Calculated properties

AlBN2 in P21 / r²SCAN / total magnetic moment: 0.00 μB per formula unit
NaTiSe2 in R-3m / r²SCAN+rVV10 (remark: the magnetic order is undecided) / total magnetic moment: 0.00 μB per formula unit